Sr$_2$Ir$_5$Ge$_4$ [Fmmm]; DFT-r2SCAN; plasma frequency: 4.01 eV; rms Fermi velocity: 5.65 ×10⁵ m/s; resistivity times mean free path: 19.7 ×10⁻¹⁶ Ω m²; lowest plasma frequency: 1.80 eV; highest plasma frequency: 6.12 eV; resistivity times mean free path along best axis: 9.67 ×10⁻¹⁶ Ω m²
GeVTe3 [R-3]; r2SCAN+rVV10; states at Fermi level with spin-orbit coupling: 0.23 per eV per atom
ScRhIr$_2$B [P4/mmm]; DFT-r2SCAN; resistivity times mean free path along worst axis: 13.7 ×10⁻¹⁶ Ω m²
Y$_8$SiTe$_3$Se$_3$ [R$\bar{3}$m]; r2SCAN+rVV10; mean Bader charge (Y): 1.54 e; mean Bader charge (Si): -2.28 e; mean Bader charge (Te): -1.58 e; mean Bader charge (Se): -1.78 e
FrPbF$_3$ [R3c]; DFT-r2SCAN; distance to the next valence band: 2.66 eV
PdAu2F5 [C2/m]; DFT-PBEsol; formation energy: -0.80 eV/atom
Cmcm SrSn(010)/F$\bar{4}$3m YNiBi(110); r2SCAN+rVV10 with HSE06 band edges (remark: this method failed a lab check: a barrier's change between two metals on one substrate); electron barrier: 0.24 eV; hole barrier: -0.02 eV
B in place of Ge at the interface of GeO2 on Ge(001), 1.55×10¹⁴ per cm²; DFT-r2SCAN (remark: energies inside the insulator are largely the cost of charging the slab; a lone dopant may differ; an idealized interface; this method failed its lab check); energy relative to the main interface site (in place of Ge, in the interior of Ge): 2.43 eV; energy relative to the main interface site (in place of Ge, in the sixth atomic layer of Ge): 2.38 eV; energy relative to the main interface site (in place of Ge, in the third atomic layer of Ge): 2.37 eV; energy relative to the main interface site (in place of Ge, in the first atomic layer of Ge): 0.65 eV; energy relative to the main interface site (in place of Ge, in the interface): 0.00 eV; energy relative to the main interface site (in place of Ge, in the interior of GeO2): 1.54 eV
Li$_3$BiO$_4$ [P4$_2$/mnm]; DFT-r2SCAN; r2SCAN gap without the coupling: 1.80 eV
HgGeAsBr [P3m1]; r2SCAN+rVV10; energy above hull: 64 meV/atom; cohesive energy: 2.56 eV/atom; density: 6.64 g/cm³; formation energy with spin-orbit coupling: -0.223 eV/atom
RbZnScBr$_6$ [P312]; PET-OMAD-S (machine-learned potential); lowest optical phonon at the zone centre (negative if imaginary): 41.50 cm⁻¹
beryllium phosphinate [P4$_1$2$_1$2], gallium-on-beryllium substitution; DFT-HSE06; transition level above valence band (+1/0): 4.71 eV; transition level below conduction band (+1/0): 2.81 eV; transition level above valence band (0/-1): 4.83 eV; transition level below conduction band (0/-1): 2.69 eV
MnFe$_3$B$_4$ [Pmm2]; DFT-r2SCAN; magnetisation: 1.47 T; spin polarisation at Fermi level: -36 %
PdZrTe$_2$ [P3m1]; r2SCAN+SOC; valence spin splitting: 0.00 meV; valence spin splitting coefficient α: 0.08 eV Å; conduction spin splitting: 11 meV; conduction spin splitting coefficient α: 0.28 eV Å
LaCuON [P4/nmm]; DFT-r2SCAN; mean interband ε2 from 800 to 2500 nm: 4.4
Sc$_2$Ag$_2$Ga$_3$ [Cmcm]; DFT-r2SCAN; states at the Fermi level: 0.57 per eV per atom
Tl2CrZr2S6 [C2/m]; DFT-r2SCAN; electron mass (at 5° from a): 0.69 m_e; electron mass (along b): 1.3 m_e; electron mass (at 5° from the normal to the ab plane): 3.8 m_e
Y$_2$RhSi$_3$ [P6$_3$/mmc], interstitial silicon diffusion, path: the easiest; r2SCAN on a learned potential's paths; migration barrier: 1.17 eV
P-phase copper(I) tetrathiomolybdate; r2SCAN+rVV10 and r2SCAN; electron Frohlich coupling: 0.175; electron polaron binding: 8.0 meV; electron polaron mass: 1.2 m_e; hole Frohlich coupling: 0.167; hole polaron binding: 7.6 meV; hole polaron mass: 1.1 m_e
K$_2$Mg$_3$Cl$_8$ [C2/m], evaluated at temperature T = 300 K; r2SCAN+rVV10; cubic forces at classical thermal displacements percent of harmonic: 24; four phonon percent of heat carrying phonons scattering: 8; tunnelling percent of conductivity: 19
Y$_2$GeTe [R3m]; r2SCAN+rVV10; volume: 27.7 Å³/atom
GaSn$_3$As$_5$ [P3m1]; r2SCAN+rVV10; formation energy: -0.14 eV/atom
KBi(SO$_4$)Cl$_2$ [P2$_1$2$_1$2$_1$]; DFT-r2SCAN; bulk modulus: 23 GPa
V$_2$MnNi$_9$ [P4/mmm]; DFT-r2SCAN; absorption of a small sphere in water (400 to 700 nm): 8.2 μm²/μm³; absorption of a small sphere in water (700 to 1350 nm): 2.4 μm²/μm³